Calculated properties

According to r²SCAN+rVV10, calcium hydride iodide (CaHI) (space group P4/nmm) has a cv at 298 K of 0.324 J/(g K).
At the r²SCAN+U level, Sr4FeRuO8 (space group Cmmm) shows a cv at 298 K of 0.456 J/(g K).